First-principles data

trigonal HgSnSe (P3m1); HSE06 + SOC; intrinsic electrical conductivity in the a direction divided by the relaxation time at 300 K: 43 ×10¹⁸ per Ω m s; intrinsic electrical conductivity in the a direction divided by the relaxation time at 600 K: 49 ×10¹⁸ per Ω m s; intrinsic electrical conductivity in the a direction divided by the relaxation time at 900 K: 58 ×10¹⁸ per Ω m s; ratio of c-axis electrical conductivity to relaxation time at 300 K without doping: 55 ×10¹⁸ per Ω m s; ratio of c-axis electrical conductivity to relaxation time at 600 K without doping: 63 ×10¹⁸ per Ω m s; ratio of c-axis electrical conductivity to relaxation time at 900 K without doping: 75 ×10¹⁸ per Ω m s